Computed values

* Hf4NbN5 (space group I4/m): PBEsol with the coupling to phonons Sommerfeld coefficient γ 9.58 mJ/(mol K²)
* Zr6ON2 (space group Pnnm): PBEsol with the coupling to phonons Sommerfeld coefficient γ 23.27 mJ/(mol K²)